DFT results

Crystal & Symmetry & Functional & Result \\
\hline
Na3V3O8 & P-3 & r2SCAN+U & volume of the conventional unit cell (14 atoms) 175.6 Å³ \\
CuAl6 & Fmmm & GGA-PBEsol & volume of the conventional unit cell 429.0 Å³; number of formula units Z 4; volume per atom 15.32 Å³ \\
Na3PN2O6 & Imm2 & GGA-PBEsol & volume of the conventional unit cell (24 atoms) 342.6 Å³ \\
cesium lithium sulfate & F-43m & HSE06 & volume of the conventional unit cell (28 atoms) 476.1 Å³ \\